Task: estimate the HSE06 result for a F interstitial paired with a Lu atom occupying a Hf lattice site ($\mathrm{F_{i}}$–$\mathrm{Lu_{Hf}}$) in monoclinic HfO$_2$ (remark: Lu_Hf–F_i(+1) can rearrange into a lower defect; the host may rearrange around Lu_Hf–F_i(+1); a lower state of Lu_Hf–F_i(+1) may be missing; Lu_Hf–F_i(0) can rearrange into a lower defect; the host may rearrange around Lu_Hf–F_i(0); Lu_Hf–F_i can rearrange into a lower defect).
Answer: trap level E$_t$ − E$_v$ (+1/0) 0.54 eV and trap depth E$_c$ − E$_t$ (+1/0) 5.15 eV